r2SCAN+U gives FePtInO5 (P21) a total spin moment of 0.00 μB per formula unit.
r2SCAN+U gives KNaWF6 (P-31c) a total spin moment of 2.00 μB per formula unit.
r2SCAN predicts that CaLu14W8TcO48 (P1) has a total spin moment of 0.00 μB per formula unit.
PBEsol gives TiMnIrRu (P4/nmm) (remark: another spin order may be lower) a total spin moment of 3.98 μB per formula unit.
r2SCAN gives CoNiGa2 (P4/mmm) a total spin moment of 0.87 μB per formula unit.
r2SCAN+SOC predicts that Mn2RuGa (P4/mmm) (remark: not the ground state) has a total spin moment of 7.01 μB per formula unit.
r2SCAN+rVV10 gives LiTi3S6 (P-3m1) a total spin moment of 0.00 μB per formula unit.
r2SCAN predicts that KClO3 (Pnma) has a total spin moment of 0.00 μB per formula unit.
r2SCAN predicts that CaV2Al2O7 (C2/c) has a total spin moment of 0.00 μB per formula unit.
HSE06 predicts that Zn2CrS4 (Aem2) (remark: another spin order may be lower) has a total spin moment of 2.00 μB per formula unit.
r2SCAN gives RuAl15C8 (P3m1) a total spin moment of 0.00 μB per formula unit.
r2SCANh gives Ba2MnTe3 (Pnma) a total spin moment of 0.00 μB per formula unit.
r2SCAN+rVV10 predicts that Na2Sn2Se3 (C2/c) has a total spin moment of 0.00 μB per formula unit.
PBE gives Li2NiZrO4 (C2/m) (remark: another spin order may be lower) a total spin moment of 2.0 μB per formula unit.
r2SCAN gives Sr4Fe6SbO12 (Fmm2) (remark: another spin order may be lower) a total spin moment of 0.99 μB per formula unit.
LDA predicts that Mn4PdAl5 (P4/mmm) (remark: another spin order may be lower) has a total spin moment of 8.26 μB per formula unit.
r2SCAN gives LiW2O6 (P42/mnm) a total spin moment of 0.29 μB per formula unit.
r2SCAN+rVV10 predicts that cubic antiperovskite Ba3SnO has a total spin moment of 0.00 μB per formula unit.
PBE+U gives Ti2TaVS8 (Cmm2) (remark: another spin order may be lower) a total spin moment of 1.92 μB per formula unit.
r2SCAN predicts that WNiB2 (C2/m) has a total spin moment of 0.00 μB per formula unit.
PBE+U predicts that rhombohedral LaFeO3 (R-3c) has a total spin moment of 0.00 μB per formula unit.
r2SCAN+rVV10 gives Ba2CuSn3 (Fmmm) a total spin moment of 0.00 μB per formula unit.
r2SCAN+U gives LiIn2NpCl6 (C2/m) a total spin moment of 4.0 μB per formula unit.
r2SCAN gives CuMg9O10 (C2/m) a total spin moment of 0.00 μB per formula unit.
r2SCAN predicts that GaMo4Te4Se4 (F-43m) (remark: the magnetic order is undecided) has a total spin moment of 1.00 μB per formula unit.
r2SCAN predicts that MnGa3Nb11WO36 (P1) (remark: the magnetic order is undecided) has a total spin moment of 5.00 μB per formula unit.
r2SCAN+U predicts that AgMo2O2(PO4)(P2O7) (P21/c) has a total spin moment of 0.00 μB per formula unit.
rev-vdW-DF2 predicts that molybdite (MoO3) has a total spin moment of 0.00 μB per formula unit.
HSE06 gives SnGeSi6 (R3m) a total spin moment of 0.00 μB per formula unit.
r2SCAN predicts that NaMn(CN)3 (R-3) (remark: the magnetic order is undecided) has a total spin moment of 0.00 μB per formula unit.
r2SCAN gives Ca2YP (Immm) a total spin moment of 0.21 μB per formula unit.
PBEsol predicts that RuOs (Pmma) has a total spin moment of 0.00 μB per formula unit.